First-principles data

At the rVV10 level, HfW2O8 (P-3m1) (+0.8% biaxial strain in the (0001) plane) (remark: doubtful: it relaxed to a cell whose proportions differ from the given one's by over 8%) shows a lowest zone-center optical phonon frequency (negative if imaginary) of 39.37 cm^-1.
According to PBEsol, ordered AlAs0.2Sb0.8 (R3m) (+2.25% shear strain between [0001] and [11-20]) has a lowest zone-center optical phonon frequency (negative if imaginary) of 36.63 cm^-1.
According to r2SCAN, Nb2Si3C5 (P3m1) has a lowest zone-center optical phonon frequency (negative if imaginary) of 66.64 cm^-1.
At the PET-OMAD-S (machine-learned potential) level, ScIn2N3 (Imm2) shows a lowest zone-center optical phonon frequency (negative if imaginary) of 102.1 cm^-1, an orientation-averaged phonon thermal conductivity at 300 K of 45.98 W/(m K) and an average lattice thermal conductivity of the isotopically pure crystal at 300 K of 46.21 W/(m K).
According to r2SCAN, In6NbTiSc4 (I4/mmm) has a lowest zone-center optical phonon frequency (negative if imaginary) of 70.63 cm^-1.
At the PBEsol level, Ga2BaS2Se2 (Cccm) shows a lowest zone-center optical phonon frequency (negative if imaginary) of 35.27 cm^-1, an average high-frequency dielectric constant of 5.759, an orientation-averaged phonon thermal conductivity at 300 K of 2.567 W/(m K), an average lattice thermal conductivity of the isotopically pure crystal at 300 K of 2.604 W/(m K) and a long-wavelength index of refraction (isotropic average) of 2.400.
At the HSE06 level, scandium tantalate (Cmc21) shows a lowest zone-center optical phonon frequency (negative if imaginary) of 39.79 cm^-1.
According to PET-MAD-S 1.6 (machine-learned potential), AgSrSi3 (I4mm) has a lowest zone-center optical phonon frequency (negative if imaginary) of 95.93 cm^-1.
According to LDA, PbSiCSn (R3m) has a lowest zone-center optical phonon frequency (negative if imaginary) of 22.08 cm^-1.
At the B3LYP level, PtRb2Se2 (Immm) (+3.6% biaxial strain in the (100) plane) shows a lowest zone-center optical phonon frequency (negative if imaginary) of 36.93 cm^-1.
At the HSE06 level, TiTaMnNi (F-43m) (on the lattice of TiTaMnIr) shows a lowest zone-center optical phonon frequency (negative if imaginary) of 187.5 cm^-1.
At the r2SCAN level, PtNi3Sc2 (R-3m) shows a lowest zone-center optical phonon frequency (negative if imaginary) of 80.11 cm^-1.
According to N12, ZnCo2Nb (Fm-3m) has a lowest zone-center optical phonon frequency (negative if imaginary) of 204.8 cm^-1.
According to HISS, Ga2FeSi (P63/mmc) (-3.6% biaxial strain in the (0001) plane, other dimensions held) has a lowest zone-center optical phonon frequency (negative if imaginary) of 125.3 cm^-1.
At the r2SCAN level, germanium carbide (R3m) (on the lattice of SiC) shows a lowest zone-center optical phonon frequency (negative if imaginary) of 81.88 cm^-1, an average high-frequency dielectric constant of 6.902, a long-wavelength index of refraction (isotropic average) of 2.627 and a signed birefringence (nε − nω) of 0.026.
At the HISS level, Mo2P3 (P-6m2) shows a lowest zone-center optical phonon frequency (negative if imaginary) of 157.5 cm^-1.
According to r2SCAN, NbBiBa2O6 (C2/m) (+0.8% uniaxial strain along [001]) has a lowest zone-center optical phonon frequency (negative if imaginary) of 36.91 cm^-1, an average high-frequency dielectric constant of 5.475 and a long-wavelength index of refraction (isotropic average) of 2.340.
According to r2SCAN, AgKCsSb (P21/m) (-1.2% biaxial strain in the (001) plane) has a lowest zone-center optical phonon frequency (negative if imaginary) of 40.97 cm^-1.
According to r2SCAN, Ga2Cr5Hf (P-4m2) has a lowest zone-center optical phonon frequency (negative if imaginary) of 118.6 cm^-1.
At the HSE06 level, Pt2V (I4/mmm) shows a lowest zone-center optical phonon frequency (negative if imaginary) of 117.7 cm^-1.
At the SevenNet-0 (machine-learned potential) level, BiAgMg (P63mc) shows a lowest zone-center optical phonon frequency (negative if imaginary) of 26.40 cm^-1.
At the PET-OMat-S (machine-learned potential) level, AlTaGe (Cmcm) shows a lowest zone-center optical phonon frequency (negative if imaginary) of 71.27 cm^-1.
According to MACE-MPA-0 (machine-learned potential), SrSiN2 (Cmce) has a lowest zone-center optical phonon frequency (negative if imaginary) of 84.08 cm^-1.
According to optB88-vdW, LaSbAs (P-6m2) has a lowest zone-center optical phonon frequency (negative if imaginary) of 45.59 cm^-1.